r2SCAN+rVV10 with HSE06 band edges run on P63/mmc Ru(0001) on R-3m Ba3As2O8(0001) (remark: this method failed a lab check: a barrier's change between two metals on one substrate) finished: n-type Schottky barrier = 2.13 eV, p-type Schottky barrier = 4.14 eV